a model fitted to full electron-phonon transport (PBEsol, on bands fitted to HSE06's, with spin-orbit coupling) gives hexagonal calcium monophosphide [P-62m, no. 189] an optimal orientation-averaged p-type S²σ from a model fitted to full e-ph matrix elements of 5.9 μW/(cm K²).